r2SCAN predicts that monoclinic AgYCaS3 (C2/m, #12) has an elastic constant (C44) of 27.7 GPa, an elastic constant (C55) of 31.8 GPa, an elastic constant (C66) of 20.6 GPa, an elastic constant (C15) of -1.9 GPa, an elastic constant (C25) of -0.5 GPa and an elastic constant (C35) of 0.7 GPa. r2SCAN+rVV10 and r2SCAN gives hexagonal AgBaAs (P-6m2, #187) an elastic constant (C11) of 118 GPa, an elastic constant (C12) of 39.0 GPa, an elastic constant (C13) of 26.9 GPa, an elastic constant (C33) of 75.0 GPa and an elastic constant (C44) of 28.4 GPa. r2SCAN predicts that LaMgPt2Ge2 (P-3m1) has an elastic constant (C11) of 214 GPa, an elastic constant (C12) of 114 GPa, an elastic constant (C13) of 68.7 GPa, an elastic constant (C33) of 148 GPa, an elastic constant (C44) of 36.4 GPa and an elastic constant (C14) of 12.6 GPa. r2SCAN+rVV10 and r2SCAN gives tetragonal AlInAg2Se4 (I-4, #82) an elastic constant (C16) of 0.4 GPa. r2SCAN+rVV10 predicts that monoclinic NbKS4 (C2/c, #15) has an elastic constant (C11) of 40.7 GPa, an elastic constant (C12) of 7.4 GPa, an elastic constant (C13) of 10.4 GPa, an elastic constant (C22) of 12.3 GPa, an elastic constant (C23) of 10.2 GPa and an elastic constant (C33) of 65.2 GPa. r2SCAN+rVV10 gives cubic double perovskite InKCs2Cl6 an elastic constant (C11) of 51.1 GPa, an elastic constant (C12) of 8.3 GPa and an elastic constant (C44) of 6.0 GPa. r2SCAN gives tetragonal FeMnSrC2 (I-4m2, #119) an elastic constant (C11) of 237 GPa, an elastic constant (C12) of 15.1 GPa, an elastic constant (C13) of 42.0 GPa, an elastic constant (C33) of 166 GPa, an elastic constant (C44) of 28.6 GPa and an elastic constant (C66) of 109 GPa. r2SCAN predicts that triclinic SnHf3Sr4O12 (P-1, #2) has an elastic constant (C44) of 98.0 GPa, an elastic constant (C55) of 92.9 GPa, an elastic constant (C66) of 96.3 GPa, an elastic constant (C14) of -0.4 GPa, an elastic constant (C15) of 0.0 GPa and an elastic constant (C16) of -0.1 GPa. r2SCAN+U+rVV10 gives triclinic MnSb2F12 (P-1, #2) an elastic constant (C24) of 0.6 GPa, an elastic constant (C25) of 0.6 GPa, an elastic constant (C26) of 0.9 GPa, an elastic constant (C34) of 1.8 GPa, an elastic constant (C35) of -3.0 GPa and an elastic constant (C36) of 2.3 GPa. r2SCAN gives orthorhombic AlIr6Sc5 (Immm, #71) an elastic constant (C44) of 98.8 GPa, an elastic constant (C55) of 83.4 GPa and an elastic constant (C66) of 97.7 GPa. r2SCAN gives HfCuSn (P63mc) an elastic constant (C11) of 213 GPa, an elastic constant (C12) of 90.5 GPa, an elastic constant (C13) of 71.0 GPa, an elastic constant (C33) of 160 GPa and an elastic constant (C44) of 77.5 GPa. r2SCAN predicts that orthorhombic Mn3B (Cmcm, #63) has an elastic constant (C11) of 193 GPa, an elastic constant (C12) of 62.7 GPa, an elastic constant (C13) of 60.8 GPa, an elastic constant (C22) of 238 GPa, an elastic constant (C23) of 35.3 GPa and an elastic constant (C33) of 263 GPa.